Calculated properties

With r²SCAN+rVV10, we obtain for LiCuFe2Se4 (space group Pc, monoclinic) a conventional cell volume (16 atoms) of 347.2 Å³.

With PBE, we obtain for cubic indium arsenide (space group F-43m, cubic) a conventional cell volume (8 atoms) of 237.2 Å³.

Calculations on RhAu2Zn3 (space group P4/mmm, tetragonal) with HISS yield a conventional cell volume of 89.49 Å³ and a number of atoms in the cell of 6.

Calculations on cubic boron arsenide (space group F-43m, cubic) with RPBE yield a conventional cell volume of 113.5 Å³, a number of atoms in the cell of 8 and a volume per atom of 14.18 Å³.

With r²SCAN, we obtain for YbAl2Si2 (space group P-3m1) a conventional cell volume of 100.4 Å³ and a number of atoms in the cell of 5.

With LDA, we obtain for Nb4CN3 (space group Pm, monoclinic) a conventional cell volume (8 atoms) of 92.75 Å³.

With SevenNet-0+D3(BJ) (machine-learned potential), we obtain for Lu3InGaN5 (space group Imm2, orthorhombic) a conventional cell volume of 245.7 Å³, a number of formula units Z of 2 and a volume per atom of 12.28 Å³.

With vdW-DF3-opt2, we obtain for In5AlAs3Bi3 (space group P3m1) a conventional cell volume of 392.3 Å³ and a number of formula units Z of 1.

Calculations on TiNb5Fe4Pd2 (space group I4/mmm, tetragonal) with HSE06 yield a conventional cell volume (24 atoms) of 345.1 Å³.

With r²SCAN, we obtain for Fr2RbSb (space group P63/mmc) a conventional cell volume of 445.1 Å³ and a number of atoms in the cell of 8.

With PBE, we obtain for monoclinic double perovskite barium neodymium niobate (space group C2/m, monoclinic) a conventional cell volume of 320.7 Å³ and a number of atoms in the cell of 20.

Calculations on W3MoO12 (space group Pmmm, orthorhombic) with vdW-DF yield a conventional cell volume (16 atoms) of 227.8 Å³.

With SevenNet-0 (machine-learned potential), we obtain for Mn4Pt4Ni (space group I4/mmm, tetragonal) (remark: not the ground state) a conventional cell volume of 233.6 Å³ and a number of formula units Z of 2.

Calculations on YGaF6 (space group Fm-3m) with LDA yield a conventional cell volume of 514.8 Å³ and a number of formula units Z of 4.

With LDA, we obtain for Cd3TeS2 (space group Cmc21, orthorhombic) a conventional cell volume of 650.5 Å³ and a number of formula units Z of 4.

With WC, we obtain for CdCo3O4 (space group R-3m, rhombohedral) (remark: not the ground state) a conventional cell volume (hexagonal axes) of 240.3 Å³ and a number of formula units Z of 3.

With r²SCAN, we obtain for LiAcO2 (space group Cmcm, orthorhombic) a conventional cell volume of 218.2 Å³ and a number of formula units Z of 4.

Calculations on Cd3HgZn2S6 (space group P3m1, trigonal) with optB88-vdW yield a conventional cell volume of 292.3 Å³ and a number of formula units Z of 1.

With r²SCAN, we obtain for gallium phosphide (space group P42/mnm, tetragonal) a conventional cell volume (8 atoms) of 170.9 Å³.

With optPBE-vdW, we obtain for CePdGa6 (space group P4/mmm) a conventional cell volume of 155.0 Å³ and a number of atoms in the cell of 8.

Calculations on Cr3Co5 (space group Cmmm, orthorhombic) with r²SCAN (remark: doubtful) yield a conventional cell volume of 185.9 Å³ and a number of formula units Z of 2.

With r²SCAN, we obtain for orthorhombic CsPbBr3 (space group Pnma) a conventional cell volume of 769.5 Å³ and a number of formula units Z of 4.

Calculations on La2Ni3Sb4 (space group P-4m2, tetragonal) with r²SCAN yield a conventional cell volume (Z = 1) of 202.5 Å³ and a volume per atom of 22.50 Å³.

Calculations on BaPb2Ti3O9 (space group P3m1, trigonal) with PBE yield a conventional cell volume of 195.9 Å³, a number of atoms in the cell of 15 and a volume per atom of 13.06 Å³.

Calculations on SrAlSbTe (space group P3m1, trigonal) with r²SCAN yield a conventional cell volume of 134.6 Å³ and a number of atoms in the cell of 4.

With MACE-MPA-0 (machine-learned potential), we obtain for BaTaO3 (space group Pm-3m) a conventional cell volume (Z = 1) of 70.66 Å³ and a volume per atom of 14.13 Å³.

With AM05, we obtain for lithium thioindate (space group P3m1, trigonal) a conventional cell volume (4 atoms) of 83.59 Å³.

With MACE-MPA-0 (machine-learned potential), we obtain for aluminum tantalate (space group C2/m, monoclinic) a conventional cell volume (Z = 4) of 292.6 Å³.

With r²SCAN, we obtain for Ba3Si6N2O12 (space group P-3, trigonal) a conventional cell volume (23 atoms) of 317.7 Å³.

Calculations on In2AlGaB2N6 (space group P1, triclinic) with PBEsol yield a conventional cell volume of 133.2 Å³ and a number of atoms in the cell of 12.

With r²SCAN, we obtain for Mg2TeSe (space group I-42d, tetragonal) a conventional cell volume of 477.1 Å³, a number of formula units Z of 4 and a volume per atom of 29.82 Å³.

With revPBE, we obtain for Ni2AgSn (space group F-43m, cubic) a conventional cell volume (Z = 4) of 246.3 Å³.